Calculated properties

LiO4PbTl [Imma, orthorhombic]
functional: r2SCAN + spin-orbit coupling
valence spin splitting: 0.00 meV
valence spin splitting coefficient α: 0.00 eV Å
conduction spin splitting: 0.00 meV
conduction spin splitting coefficient α: 0.00 eV Å

O3Pb2 [R-3c, rhombohedral]
functional: r2SCAN + spin-orbit coupling
valence spin splitting: 0.00 meV
valence spin splitting coefficient α: 0.00 eV Å
conduction spin splitting: 0.00 meV
conduction spin splitting coefficient α: 0.00 eV Å

F8RaSr3 [Pm-3m, cubic]
functional: r2SCAN + spin-orbit coupling
valence spin splitting: 0.00 meV
valence spin splitting coefficient α: 0.00 eV Å
conduction spin splitting: 0.00 meV
conduction spin splitting coefficient α: 0.00 eV Å

SbSe2 [C2/m, monoclinic]
functional: r2SCAN + spin-orbit coupling
valence spin splitting: 0.00 meV
valence spin splitting coefficient α: 0.00 eV Å
conduction spin splitting: 0.00 meV
conduction spin splitting coefficient α: 0.00 eV Å

K2PoS2Ti [Cmcm, orthorhombic]
functional: r2SCAN + spin-orbit coupling
valence spin splitting: 0.00 meV
valence spin splitting coefficient α: 0.00 eV Å
conduction spin splitting: 0.00 meV
conduction spin splitting coefficient α: 0.00 eV Å

As2La4O4S5 [P1, triclinic]
functional: r2SCAN + spin-orbit coupling
valence spin splitting: 10 meV
conduction spin splitting: 22 meV
conduction spin splitting coefficient α: 0.10 eV Å

Se4SnZr [Imm2, orthorhombic]
functional: r2SCAN + spin-orbit coupling
valence spin splitting: 59 meV
conduction spin splitting: 20 meV

As4Sn3 [P-43m, cubic]
functional: r2SCAN + spin-orbit coupling
valence spin splitting: 15 meV
conduction spin splitting: 0.00 meV